LaGeRuO6 (space group P-31m, no. 162) by r2SCAN → unit-cell volume (18 atoms) 233.8 Å³